{"formula": "CaLaAl3O7", "sg": "P2_1", "xc": "r²SCAN", "calculated least direct gap [eV]": 5.18}
{"formula": "In3O4", "sg": "C2/c", "xc": "r²SCAN", "calculated least direct gap [eV]": 1.04}
{"formula": "RbLiBaCl4", "sg": "P21/m", "xc": "HSE06", "calculated least direct gap [eV]": 6.39, "calculated band gap with spin-orbit coupling [eV]": 6.38}
{"formula": "In2Ga3O7", "sg": "C2/m", "xc": "r²SCAN", "calculated least direct gap [eV]": 2.13}
{"formula": "KBiCu2S3", "sg": "P-1", "xc": "HSE06", "calculated least direct gap [eV]": 1.44, "calculated band gap with spin-orbit coupling [eV]": 1.26, "calculated least direct gap with spin-orbit coupling [eV]": 1.26}
{"formula": "Ni(H3PO4)2(H2PO4)2", "sg": "P-1", "xc": "HSE06", "calculated least direct gap [eV]": 6.16}
{"formula": "C5H6O3", "sg": "P2_12_12_1", "xc": "r²SCAN+rVV10", "calculated least direct gap [eV]": 4.92}
{"formula": "ordered Mg0.8Cd0.2Se", "sg": "R3m", "xc": "HSE06", "calculated least direct gap [eV]": 2.65}